Calculated properties

r2SCAN with HSE06 band edges run on SrCu2GeS4 (P3221, #154), F_S center, crystallographic site 6c, frac. coords. [0.04, 0.53, 0.95] finished: transition level above valence band (+1/-1) = 1.06 eV, transition level below conduction band (+1/-1) = 1.32 eV